First-principles data

## hexagonal SrPd2Cu3 (P6/mmm, #191)
DFT (r2SCAN) results
bulk modulus: 106 GPa

## M'-lutetium tantalate (P2/c, #13), +1.5% isotropic strain within the (010) plane
RS-DDH results
onset of strong absorption (10 per μm): 6.502 eV
reflectance at 589 nm: 11.94 %
refractive index at 589 nm: 2.056
extinction coefficient at 589 nm: 0.000
refractive index at 193 nm: 2.828
extinction coefficient at 193 nm: 0.077